Calculated properties

Pt3CuGe6 in R-3m; DFT-r2SCAN; unit cell volume (hexagonal axes, 30 atoms) 526.2 Å³; volume per atom 17.54 Å³
Cu3Si2 in R-3m; DFT-r2SCAN; unit cell volume (hexagonal axes, 15 atoms) 182.8 Å³; volume per atom 12.19 Å³